Simulation summary

compound; symmetry; theory; calculated least direct gap [eV]; calculated band gap with spin-orbit coupling [eV]
AgMg₂GaSe₄; I4̄2m; HSE06; 2.53; 2.47
NaTl₃MnCl₆; R3̄c; HSE06; 4.51; 4.31